Calculated properties

At the r²SCAN level, rhombohedral NaLa2TaO6 (R3) shows a unit-cell volume (hexagonal axes) of 421.5 Å³, a number of atoms in the cell of 30 and a volume per atom of 14.05 Å³.

At the r²SCAN level, hexagonal CaAuAs (P63mc) (remark: doubtful) shows a unit cell volume of 134.3 Å³ and a number of atoms in the cell of 6.

According to HSE, monoclinic VTaNbC3 (C2) has a unit-cell volume (12 atoms) of 124.1 Å³.

According to SevenNet-0 (machine-learned potential), Cd2Hg2SeSTe2 (Pmm2) has a cell volume of 259.8 Å³, a number of formula units Z of 1 and a volume per atom of 32.47 Å³.

According to r²SCAN, Nb2InC (R-3m) has a conventional cell volume (hexagonal axes) of 191.3 Å³ and a number of formula units Z of 3.

According to HSE, hexagonal Cr5Ta (P6/mmm) has a cell volume V (Z = 1) of 77.01 Å³.

At the SevenNet-0 (machine-learned potential) level, LiGaO2 (P3m1) shows a cell volume (4 atoms) of 44.60 Å³.

At the GGA-PBE level, antiperovskite Cr3GaN shows a cell volume of 55.99 Å³ and a number of atoms in the cell of 5.